r²SCAN predicts that Nb3Ir5 (Cmmm) has a rigidity modulus of 145 GPa and an elastic modulus (E) of 373 GPa.
r²SCAN+rVV10 gives CdI3 (No. 5) a rigidity modulus of 5.0 GPa, an elastic modulus (E) of 12.9 GPa, a Poisson ratio (ν) of 0.29, a D_calc of 4.99 g/cc, a K of 9.5 GPa and a universal anisotropy index (5G_V/GR + KV/KR − 6) of 4.4.
r²SCAN predicts that Sc2TiPt9 (No. 123) has a rigidity modulus of 104 GPa, an elastic modulus (E) of 271 GPa, a Poisson ratio (ν) of 0.30, a D_calc of 16.9 g/cc, a K of 231 GPa and a universal anisotropy index (5G_V/GR + KV/KR − 6) of 0.27.
r²SCAN gives NiPtSi2 (No. 26) a rigidity modulus of 93 GPa and an elastic modulus (E) of 239 GPa.
r²SCAN predicts that Mg4Rh2Ag3 (No. 164) has a rigidity modulus of 40.0 GPa, an elastic modulus (E) of 106 GPa, a Poisson ratio (ν) of 0.32, a D_calc of 7.10 g/cc, a K of 96.6 GPa and a universal anisotropy index (5G_V/GR + KV/KR − 6) of 1.9.
r²SCAN gives Sr2Ru3O10 (No. 2) a rigidity modulus of 28.9 GPa, an elastic modulus (E) of 76.9 GPa, a Poisson ratio (ν) of 0.33, a D_calc of 5.33 g/cc, a K of 61.8 GPa and a universal anisotropy index (5G_V/GR + KV/KR − 6) of 16.
r²SCAN+rVV10 gives LaRh4Bi12 (Im-3) a rigidity modulus of 31.7 GPa, an elastic modulus (E) of 84.1 GPa, a Poisson ratio (ν) of 0.33, a D_calc of 11 g/cc, a K of 81.4 GPa and a universal anisotropy index (5G_V/GR + KV/KR − 6) of 0.64.
r²SCAN gives BaPdCuSb2 (No. 129) a rigidity modulus of 28.9 GPa, an elastic modulus (E) of 76.2 GPa, a Poisson ratio (ν) of 0.32, a D_calc of 7.57 g/cc, a K of 69.8 GPa and a universal anisotropy index (5G_V/GR + KV/KR − 6) of 0.06.
r²SCAN predicts that Sc2Hf2N3 (No. 12) has a rigidity modulus of 121 GPa, an elastic modulus (E) of 298 GPa, a Poisson ratio (ν) of 0.23, a D_calc of 8.78 g/cc, a K of 185 GPa and a universal anisotropy index (5G_V/GR + KV/KR − 6) of 0.30.
r²SCAN+rVV10 predicts that Sr2CaAs2 (No. 72) has a rigidity modulus of 20.2 GPa, an elastic modulus (E) of 51.6 GPa, a Poisson ratio (ν) of 0.28, a D_calc of 3.82 g/cc, a K of 38.0 GPa and a universal anisotropy index (5G_V/GR + KV/KR − 6) of 0.16.
r²SCAN gives Mg8RhAu2 (C2/m) a rigidity modulus of 27.6 GPa, an elastic modulus (E) of 72.2 GPa, a Poisson ratio (ν) of 0.31, a D_calc of 5.50 g/cc, a K of 62.8 GPa and a universal anisotropy index (5G_V/GR + KV/KR − 6) of 0.82.
r²SCAN+U gives Ba6Mg2MnHfMo2O18 (Immm) a rigidity modulus of 89 GPa and an elastic modulus (E) of 220 GPa.
r²SCAN gives MgSc5N6 (No. 12) a rigidity modulus of 137 GPa, an elastic modulus (E) of 334 GPa, a Poisson ratio (ν) of 0.22, a D_calc of 4.09 g/cc, a K of 198 GPa and a universal anisotropy index (5G_V/GR + KV/KR − 6) of 0.02.
r²SCAN gives Mo2NiRu (No. 123) a rigidity modulus of 124 GPa, an elastic modulus (E) of 324 GPa, a Poisson ratio (ν) of 0.31, a D_calc of 10.6 g/cc, a K of 279 GPa and a universal anisotropy index (5G_V/GR + KV/KR − 6) of 1.4.
r²SCAN predicts that Al2CrS4 (No. 82) has a rigidity modulus of 20.8 GPa, an elastic modulus (E) of 53.9 GPa, a Poisson ratio (ν) of 0.30, a D_calc of 2.54 g/cc, a K of 42.9 GPa and a universal anisotropy index (5G_V/GR + KV/KR − 6) of 1.2. As measured, Al2CrS4 (spinel, Fd-3m) has a density of 3.19 g/cm³ (X-ray density).
r²SCAN predicts that Zr2Ta3Ga4 (No. 14) has a rigidity modulus of 95.9 GPa, an elastic modulus (E) of 240 GPa, a Poisson ratio (ν) of 0.25, a D_calc of 10.5 g/cc, a K of 161 GPa and a universal anisotropy index (5G_V/GR + KV/KR − 6) of 0.05.